First-principles data

GeSiSe3 [C2/m]
functional: r2SCAN and r2SCAN+rVV10
static relative permittivity: 10.2

Al6 Fe1 Rh5 [Immm, no. 71]
functional: r2SCAN
K: 200 GPa

B3 Mo1 Zr1 [Cmcm, no. 63]
functional: r2SCAN
number of electrons in occupied 4d states per Zr atom: 3.0
occupied Zr 4d band center relative to the Fermi level: -4.02 eV
number of electrons in occupied 4d states per Mo atom: 5.1
occupied Mo 4d band center relative to the Fermi level: -3.51 eV
number of electrons in occupied 2p states per B atom: 2.5
occupied B 2p band center relative to the Fermi level: -4.95 eV

Sn5STe4 [C2/m]
functional: optPBE-vdW
calculated bandgap: 0.00 eV

Au1 Ba2 O6 Sc1 [Fm$\bar{3}$m, no. 225]
functional: MACE-MPA-0 (machine-learned potential)
v$_{L}$ (polycrystal): 5.644 km/s
S-wave velocity of the polycrystalline material: 3.130 km/s
Debye temperature derived from elastic moduli: 428.4 K

C11H17NO3 [P1], at 2 GPa
functional: HSE06+BSE
binding energy of the lowest Q = 0 exciton: 1.798 eV
E$_{X}$ (lowest bright state): 4.196 eV
refractive index at 589 nm including excitonic effects: 1.784

(11$\bar{2}$0) Cd2 S1 Se2 Zn1 surface [P3m1, no. 156], 10.3 Å thick film
functional: HSE06
surface ionization potential: 6.36 eV

Nb2 Pt1 Ti5 [I4/mmm, no. 139]
functional: r2SCAN
calculated E$_{g}$ (with SOC): 0.00 eV